| Compound | Space group | Method | Remark | Result |
|---|---|---|---|---|
| MoMnIrNi | Pmmm | MACE-MPA-0 (machine-learned potential) | - | volume of the unit cell 52.65 Å³; number of formula units Z 1 |
| KSe8 | I-4m2 | r2SCAN | - | volume of the conventional unit cell (Z = 2) 635.4 Å³; volume per atom 35.30 Å³ |
| AlCo | #59 | HSE06 | doubtful: it relaxed to a cell whose proportions differ from the given one's by over 8% | unit cell volume 52.52 Å³; number of formula units Z 2 |
| Hg$_6$S$_5$Se | #8 | r2SCAN | - | volume of the conventional unit cell (Z = 2) 642.2 Å³ |
| AlFeU | #189 | TM | doubtful | cell volume (Z = 3) 143.1 Å³ |
| Cu6Br5Cl | P31m | PET-OMAD-S (machine-learned potential) | - | volume of the unit cell 254.6 Å³; number of formula units Z 1 |
| NiCs$_3$O$_3$ | #2 | r2SCAN+U | - | unit cell volume (Z = 2) 346.6 Å³; volume per atom 24.76 Å³ |
| AlLi$_2$Ti | #225 | MACE-MPA-0 (machine-learned potential) | - | volume of the conventional unit cell (Z = 4) 234.1 Å³ |
| InHf | #11 | r2SCAN | - | unit cell volume (Z = 2) 86.47 Å³; volume per atom 21.62 Å³ |
| Cu$_3$Ca$_2$Sb | #166 | TM | - | unit-cell volume (hexagonal axes, 18 atoms) 335.2 Å³ |
| ZnNiSc$_2$ | #225 | optB88-vdW | - | volume of the conventional unit cell 267.5 Å³; number of atoms in the cell 16 |
| LiBSe$_2$ | #122 | rMS-RPBEl | - | cell volume V 291.8 Å³; number of formula units Z 4 |
| TiGeSi | #63 | r2SCAN+rVV10 | - | unit cell volume (Z = 4) 180.2 Å³ |
| 4H diamond (C) | P63/mmc | AIREBO (force field) | - | unit cell volume 45.00 Å³; number of atoms in the cell 8 |
| YSe2F | Imma | r2SCAN+rVV10 | - | unit cell volume (Z = 4) 366.4 Å³ |
| YScSb2 | P-3m1 | PBEsol | - | cell volume V (Z = 1) 108.8 Å³ |
| Cu$_{21}$OTe$_{16}$ | #6 | r2SCAN | - | conventional cell volume 779.4 Å³; number of atoms in the cell 38; volume per atom 20.51 Å³ |
| Ge | - | GFN1-xTB (tight binding) | - | unit cell volume (8 atoms) 195.0 Å³; volume per atom 24.38 Å³ |
| TcAg$_2$FCl$_5$ | #107 | SevenNet-0 (machine-learned potential) | doubtful: it relaxed to a cell whose proportions differ from the given one's by over 8% | conventional cell volume 490.9 Å³; number of formula units Z 2; volume per atom 27.27 Å³ |
| ordered Mg$_{0.4}$Zn$_{0.6}$S$_{0.8}$Se$_{0.2}$ | #119 | PBEsol | - | unit cell volume (20 atoms) 422.0 Å³; volume per atom 21.10 Å³ |
| BiCu$_3$Te$_4$ | #42 | r2SCAN | - | conventional cell volume (32 atoms) 915.3 Å³ |
| CsCaAs | P4/nmm | BEEF-vdW | - | volume of the conventional unit cell (6 atoms) 232.0 Å³; volume per atom 38.67 Å³ |
| SnCs$_2$I$_2$Cl$_4$ | #139 | r2SCAN+rVV10 | - | cell volume V (18 atoms) 626.0 Å³ |
| Zn$_4$Pt$_2$Rh | #139 | r2SCAN | - | cell volume V 213.3 Å³; number of atoms in the cell 14 |
| Ir$_3$FeHf$_2$ | #65 | SevenNet-l3i5 (machine-learned potential) | - | volume of the conventional unit cell 193.8 Å³; number of atoms in the cell 12 |
| Co$_2$Cr$_2$VNb$_3$ | #107 | BEEF-vdW | - | unit-cell volume 224.3 Å³; number of atoms in the cell 16 |
| RhCaSi$_2$P | #107 | r2SCAN | - | volume of the unit cell 168.4 Å³; number of formula units Z 2 |
| Tl$_2$TeBr$_6$ | #128 | r2SCAN+rVV10 | - | unit cell volume 582.3 Å³; number of formula units Z 2 |
| NpO$_2$ | #225 | r2SCAN | - | unit-cell volume 160.0 Å³; number of formula units Z 4 |
| Ru$_2$NiYB | #123 | r2SCAN | - | volume of the unit cell (Z = 1) 69.50 Å³ |
| KCuNiF6 | P4/nmm | r2SCAN+U | - | unit cell volume (18 atoms) 232.7 Å³ |
| BeCd$_3$S$_8$ | #146 | r2SCAN | - | cell volume (hexagonal axes) 730.4 Å³; number of formula units Z 3 |